## rhombohedral Co$_2$RuSi$_2$ (cobalt ruthenium silicide) (space group No. 160), on the lattice of Co2NiSi2
PBEsol+DMFT results
largest persistent d-electron local moment in the paramagnet: 0.301 μB
largest instantaneous d-electron local moment: 1.415 μB
quasiparticle mass enhancement: 1.439

## monoclinic LaBi$_3$Se$_6$ (lanthanum bismuth selenide) (space group No. 11), F dopant on a Se site (FSe), site 2e at 0.97 0.25 0.11, in the growth that favours it most
r2SCAN+rVV10 with HSE06 band edges results
remark: further charges may be stable
energy of formation for net charge +1 with the electron chemical potential at the VBM: 0.15 eV
energy of formation for net charge -1 with the electron chemical potential at the VBM: 2.71 eV

## monoclinic GaAlSe$_3$ (gallium aluminum selenide) (space group No. 9), (0 1 0) face
r²SCAN results
surface formation energy: 0.44 J/m2

## orthorhombic Ba$_2$GeTe$_4$ (space group No. 40)
r2SCAN+rVV10 shifted to the HSE06 gap results
refractive index extrapolated to infinite wavelength: 2.68
high-frequency dielectric constant: 7.20
refractive index at a wavelength of 589 nm: 3.25
long-wavelength birefringence: 0.101
birefringence at 589 nm: 0.170
lowest photon energy with direct absorption coefficient α$_{dir}$ ≥ 1 μm⁻¹: 2.11 eV

## hexagonal Sc$_3$Zr$_3$RuBi$_2$ intermetallic (space group No. 189)
r²SCAN results
magnitude of the Zr quadrupole coupling constant: 16.6 MHz
highest-frequency Zr NQR line: 4.56 MHz
EFG V$_{zz}$ (Ru): 10.4 ×10²¹ V/m²
Ru quadrupolar asymmetry parameter η$_Q$: 0.00
magnitude of the Ru quadrupole coupling constant: 115 MHz
highest-frequency Ru NQR line: 34.6 MHz

## orthorhombic Co$_2$MnSi (cobalt manganese silicide) (space group No. 44), (0 1 0) face
r²SCAN results
electron work function: 4.55 eV

## Ti6AgGa (space group P-6m2)
PET-OMat-S (machine-learned potential) results
formation energy: -0.11 eV atom⁻¹

## BiGaTe (space group Cm), As on Te's site, site 2a at 0.25 0 0.68
r2SCAN+rVV10 with HSE06 band edges results
charge-state transition level (0/-) referenced to the VBM: 0.11 eV
charge-state transition level (0/-) under the CBM: 1.39 eV

## tetragonal Ba$_2$CuIO$_6$ (space group No. 139)
r²SCAN results
magnetic moment: 0.01 μB per atom

## orthorhombic ordered AlP$_{0.875}$As$_{0.125}$ (space group No. 42), on the lattice of Ga8P7As
GGA-PBEsol results
theoretical minimum direct band gap: 1.369 eV

## monoclinic Ba$_2$LaWO$_6$ (barium lanthanum tungsten oxide) (space group No. 14)
r2SCAN+U shifted to the HSE06 gap results
refractive index extrapolated to infinite wavelength: 2.23
high-frequency dielectric constant: 4.98
refractive index at a wavelength of 589 nm: 2.06
long-wavelength birefringence: 0.045
birefringence at 589 nm: 0.132
lowest photon energy with direct absorption coefficient α$_{dir}$ ≥ 1 μm⁻¹: 1.55 eV

## LiNiMnO4 (space group Imma), temperature: 300, grain: 20, mass of: Mn, mass: 120.0
Boltzmann equation in r2SCAN+U, with Mn's mass set to 120 results
remark: without scattering by spins
b-axis κ$_L$ at 300 K (r2SCAN+U, phonon BTE, one element's mass altered): 25.50 W/(m K)
c-axis lattice thermal conductivity at 300 K from the Boltzmann transport equation in r2SCAN+U with the atomic mass of one element modified: 15.85 W/(m K)
directionally averaged κ$_L$ (300 K, 20 nm grains, r²SCAN+U phonon BTE, one element's mass modified): 5.92 W/(m K)